Computed values

When trigonal ScAl5N4 (P3m1) is calculated with DFT-r2SCAN, the cell volume V is 126.4 Å³ and the number of atoms in the cell is 10.
We ran MACE-MPA-0 (machine-learned potential) on CoAgC2 (Amm2) and found that its cell volume V (Z = 2) is 85.28 Å³ and its volume per atom is 10.66 Å³.
We ran DFT-PBEsol on tetragonal Co2AgCu (P4mm) and found that its cell volume V is 49.09 Å³, its number of formula units Z is 1 and its volume per atom is 12.27 Å³.
We ran TM on Sb3AlPAs3 (R3m) (remark: doubtful: it relaxed to a cell whose proportions differ from the given one's by over 8%) and found that its cell volume V (hexagonal axes, 24 atoms) is 745.6 Å³.
We ran PET-OMAD-S (machine-learned potential) on orthorhombic Ga2NP (Pmn21) and found that its cell volume V is 121.9 Å³, its number of atoms in the cell is 8 and its volume per atom is 15.23 Å³.
When tetragonal RbBaCuZrO4 (P4/nmm) is calculated with DFT-r2SCAN, the cell volume V (Z = 2) is 276.0 Å³.
When monoclinic CaMg2Al2N4 (Cm) is calculated with DFT-r2SCAN, the cell volume V is 214.8 Å³, the number of atoms in the cell is 18 and the volume per atom is 11.93 Å³.
We ran PET-OMat-S (machine-learned potential) on trigonal InGaAlSb3 (P3m1) and found that its cell volume V (Z = 1) is 193.5 Å³.
We ran DFT-r2SCAN on monoclinic InGa6N4Sb3 (Cm) and found that its cell volume V (Z = 2) is 510.9 Å³ and its volume per atom is 18.25 Å³.
We ran DFT-r2SCAN on cubic WSi (P213) and found that its cell volume V is 114.8 Å³ and its number of atoms in the cell is 8.
We ran DFT-r2SCAN on MgZr4O9 (C2/m) and found that its cell volume V is 660.8 Å³ and its number of atoms in the cell is 56.
When CdMnOF2 (I212121) is calculated with r2SCAN+U, the cell volume V (Z = 4) is 265.4 Å³.
When ZrGe2O6 (C222) is calculated with rigid-ion Morse (force field), the cell volume V is 364.0 Å³, the number of formula units Z is 2 and the volume per atom is 20.22 Å³.
When monoclinic Ir7NiGe4 (C2/m) is calculated with SevenNet-l3i5 (machine-learned potential), the cell volume V (Z = 2) is 348.1 Å³ and the volume per atom is 14.50 Å³.
When rhombohedral Dy3Mg8 (R-3m) is calculated with DFT-r2SCAN, the cell volume V (hexagonal axes, Z = 3) is 811.8 Å³.
When monoclinic NbCr2Se5S (Cm) is calculated with rev-vdW-DF2, the cell volume V is 361.2 Å³, the number of atoms in the cell is 18 and the volume per atom is 20.06 Å³.
When tetragonal AgAl3P2Te2 (P-4m2) is calculated with DFT-r2SCAN, the cell volume V (8 atoms) is 201.7 Å³ and the volume per atom is 25.21 Å³.
When orthorhombic Fe4PdNi5 (Pmmm) is calculated with SevenNet-l3i5 (machine-learned potential), the cell volume V (10 atoms) is 116.6 Å³.
We ran DFT-r2SCAN on tetragonal NiRuRhPt (I-4m2) and found that its cell volume V (8 atoms) is 106.2 Å³ and its volume per atom is 13.28 Å³.
We ran DFT-r2SCAN on CeY4N5 (I4/m) and found that its cell volume V is 299.2 Å³ and its number of formula units Z is 2.
When ScGaN2 (R-3m) is calculated with AM05, the cell volume V (hexagonal axes) is 124.5 Å³ and the number of atoms in the cell is 12.
We ran PET-MAD-S 1.6 (machine-learned potential) on monoclinic FrAg2CuTeS (Cm) and found that its cell volume V is 415.1 Å³ and its number of formula units Z is 2.
When monoclinic CuO (C2/m) is calculated with DFT-PBEsol, the cell volume V (Z = 4) is 78.35 Å³.
We ran DFT-PBE on tetragonal LaZnPO (P4/nmm) and found that its cell volume V (8 atoms) is 146.6 Å³.